According to r²SCAN, AmNaFr2F6 (space group Fm-3m, #225) has a volume of the conventional unit cell (Z = 4) of 796.4 Å³ and a volume per atom of 19.91 Å³.

According to r²SCAN, Ti5Si3 (space group P6_3/mcm, #193) has a volume of the conventional unit cell of 245.3 Å³, a number of atoms in the cell of 16 and a volume per atom of 15.33 Å³.